First-principles data

With HSE06 hybrid DFT, we obtain for K2Li4BiSb in Pmm2 (-1.5% [001] uniaxial strain) a longest K bond length in the first coordination shell of 3.867 Å and an average strain perpendicular to the loading direction of 0.421 %.